First-principles data

## tetragonal GaRuO4 (I4_1md), start: r²SCAN
G0W0@r2SCAN results
exchange splitting of the conduction band minimum from G0W0 on top of r2SCAN: 0.00 eV
energy separation between the spin-up and spin-down valence band maxima in single-shot GW starting from r2SCAN: 0.00 eV

## tetragonal TiTcO4 (I4_1md), start: r²SCAN
G0W0@r2SCAN results
exchange splitting of the conduction band minimum from G0W0 on top of r2SCAN: 0.00 eV
energy separation between the spin-up and spin-down valence band maxima in single-shot GW starting from r2SCAN: 0.00 eV